Formula & Symmetry & Theory & Result \\
\hline
BaPdAsO$_6$ & P312, trigonal & r2SCAN meta-GGA & unit cell volume (9 atoms) 129.3 Å³; volume per atom 14.37 Å³ \\
Au & Fm-3m & DFT (PBEsol) & volume of the conventional unit cell 67.94 Å³; number of atoms in the cell 4 \\
MgCu$_2$Ge & Fm$\bar{3}$m, cubic & r2SCAN meta-GGA & cell volume V 223.8 Å³; number of formula units Z 4 \\
WMoN$_2$ & P$\bar{3}$m1, trigonal & PET-OMat-S (machine-learned potential) & unit cell volume 40.50 Å³; number of formula units Z 1; volume per atom 10.12 Å³ \\
Hg$_2$CdF$_6$ & P$\bar{6}$2m, hexagonal & r²SCAN+rVV10 & conventional cell volume (9 atoms) 110.0 Å³ \\
Li3 Lu1 P2 & P$\bar{3}$m1 & r2SCAN meta-GGA & unit cell volume 92.58 Å³; number of atoms in the cell 6; volume per atom 15.43 Å³ \\
AuIn2 & Fm-3m & r2SCAN meta-GGA & unit cell volume (Z = 4) 283.8 Å³ \\
MoTaO$_4$ & P$\bar{4}$2$_1$m, tetragonal & DFT-LDA & conventional cell volume 133.3 Å³; number of formula units Z 2 \\